Within rev-vdW-DF2, Cs1 Li1 O1 (P4/nmm, #129) is found to have a unit-cell volume (6 atoms) of 107.5 Å³. Within DFT-r2SCAN, O6 Pb2 Sr1 Ti1 (F-43m, #216) is found to have a unit-cell volume of 542.3 Å³ and a number of formula units Z of 4. Within DFT-PBEsol, Ag1 Cl6 Cu1 (R-3, #148) is found to have a unit-cell volume (hexagonal axes, Z = 3) of 520.5 Å³. Cd1 S2 Zn1 (Pna21, #33) was studied in r²SCAN+rVV10, where its unit-cell volume equals 351.8 Å³, its number of atoms in the cell equals 16 and its volume per atom equals 21.99 Å³. Ag2 Ge1 Mg1 O4 (Pc, #7) was studied in r²SCAN+rVV10, where its unit-cell volume equals 217.1 Å³ and its number of atoms in the cell equals 16. Within PET-OMAD-S (machine-learned potential), Al4 As1 N2 P1 (I-42m, #121) is found to have a unit-cell volume (Z = 2) of 243.7 Å³. Within DFT-r2SCAN, Ba1 O4 Sn1 Sr1 (C2/m, #12) is found to have a unit-cell volume (Z = 4) of 437.9 Å³ and a volume per atom of 15.64 Å³. Within DFT-r2SCAN, As2 Cs1 Na2 Rb3 (P3m1, #156) is found to have a unit-cell volume of 297.3 Å³ and a number of atoms in the cell of 8. Within DFT-r2SCAN, Ca2 Ir3 Ru1 Si4 (P-4m2, #115) is found to have a unit-cell volume of 167.6 Å³ and a number of formula units Z of 1. Ca1 Cr1 F6 (Fm-3m, #225) was studied in DFT-PBEsol, where its unit-cell volume (Z = 4) equals 535.1 Å³. Au4 In1 Sn1 (R3, #146) was studied in DFT-PBEsol, where its unit-cell volume (hexagonal axes) equals 350.0 Å³, its number of atoms in the cell equals 18 and its volume per atom equals 19.44 Å³. HfMn6GaGe5 (P6mm) was studied in DFT-r2SCAN, where its unit-cell volume equals 183.7 Å³ and its number of formula units Z equals 1.